First-principles data

r2SCAN+rVV10 predicts that tantalum triselenide (TaSe3) (P21/m) has an exfoliation energy of 24.4 meV/Å² and an exfoliation energy without the dispersion term of 5.55 meV/Å².

B1WC predicts that NaNbS2 (P-6m2) (-3% biaxial strain in the (0001) plane, other dimensions held) has a calculated band gap of 1.3 eV.

DFT (r2SCAN) predicts that InBa2O3F (P4/nmm) has a highest mode slope of 11.8 cm-1/GPa, a highest mode Gruneisen parameter of 1.82, a least Gruneisen parameter of modes from 50 cm-1 of 0.42 and a bulk modulus of 90 GPa.

r2SCAN+rVV10 gives CdSb4Se7 (P-3m1) a field gradient Vzz (Cd) of 0.104 ×10²¹ V/m² and a field gradient's asymmetry (Cd) of 0.00.

r2SCAN+rVV10 gives Nb2Cs5S4Cl9 (Immm) an electron density of states mass of 9.4 m_e, an effective density of conduction states at 300 K of 7.3e+20 per cm³, a distance to the next conduction band of 0.29 eV, a hole mass of 2.8 m_e, a hole density of states mass of 7.2 m_e and an effective density of valence states at 300 K of 4.8e+20 per cm³.

r2SCAN+rVV10 predicts that La2PbAt2 (P-3m1) has a mean electron mass of 0.38 electron masses.

hybrid DFT (HSE06) predicts that YSrO2I (I4mm) has a calculated band gap of 4.2 eV.

DFT (r2SCAN) predicts that BiCmV2O8 (I-4m2) has an electrons per atom (filled shells, Cm 5f) of 7.1, a band centre from the valence band top (filled shells, Cm 5f) of -0.53 eV, an electrons per atom (filled shells, V 3d) of 2.9, a band centre from the valence band top (filled shells, V 3d) of -3.65 eV, an electrons per atom (filled shells, O 2p) of 4.8 and a band centre from the valence band top (filled shells, O 2p) of -2.68 eV.